Task: estimate the r²SCAN-L result for AgInSe2 [R-3m].
Answer: DOS near EF (about ±0.4 eV) 0.325 states/eV per atom

Q: What does r2SCAN give for AlAu6Pd2 [No. 12]?
A: The palladium electric field gradient (Vzz) is 5.84 ×10²¹ V/m², the electric field gradient asymmetry η at the palladium nucleus is 0.30, the modulus of the palladium nuclear quadrupole coupling e²Qq/h is 93.2 MHz, the max. NQR freq. (Pd) is 27.5 MHz, the aluminum electric field gradient (Vzz) is 2.23 ×10²¹ V/m² and the electric field gradient asymmetry η at the aluminum nucleus is 0.76.